DFT results

Compound & Method & Electron barrier from the first layer into the second [eV] & Hole barrier from the first layer into the second [eV] & Calculated first layer's gap [eV] & Calculated second layer's gap [eV] \\
\hline
junction between GaSb and Al0.625Ga0.375Sb, pseudomorphic on GaSb(001) & HSE06 + SOC & 0.436 & 0.277 & 0.589 & 1.302 \\
junction between Ge and Si0.5625Ge0.4375, pseudomorphic on Si(001) & HSE06 + SOC & -0.244 & 0.606 & 0.455 & 0.816 \\